Calculated properties

1. orthorhombic AsCrO4 (space group Cmcm): r2SCAN mass density 4.77 g/cm³, atomization energy per atom 4.72 eV atom⁻¹